First-principles data

We ran r2SCAN+rVV10 on rhombohedral CaThCl$_{6}$ (No. 148) and found that its calculated least direct gap with spin-orbit coupling is 5.04 eV.